Fe3Co4Ge (P4/mmm) | LDA (VWN) | magnetic moment: 13.83 μB per formula unit
V2Se3Te (#31) | PBE+D3(BJ) (remark: another spin order may be lower) | net moment per formula unit: 1.66 μB
MgNi4O5(O2)2 (P2/c) | DFT-r2SCAN | total magnetic moment: 0.00 μB/formula unit
DyBi2O4I (#123) | DFT-PBEsol (remark: other calculations of this phase find no net moment) | total spin moment per formula unit: 5.00 μB
CaMnO3 (R-3) | PBEsol+U | net moment: 0.00 μB per formula unit
BaCoInO4 (Pc) | r2SCAN+U | net magnetic moment: 0.00 μB/formula unit
Y4Co3Al5 (#187) | DFT-r2SCAN | total spin moment: 0.00 μB/formula unit
Li6VCl8 (#225) | rSCAN (remark: other calculations of this phase find no net moment) | net magnetic moment per formula unit: 3.0 μB
Hf6SbN2 (#20) | DFT-r2SCAN | total magnetic moment per formula unit: 0.00 μB
Sr2TiMnO6 (#123) | DFT-PBEsol (remark: not the ground state) | net moment: 3.0 μB/formula unit
Ru2IrRhCo5Pt (Cm) | DFT-r2SCAN (remark: another spin order may be lower) | magnetic moment: 12.14 μB per formula unit
Cu2CrGeSe4 (I-42m) | DFT-PBEsol (remark: another spin order may be lower) | total spin moment: 3.88 μB/formula unit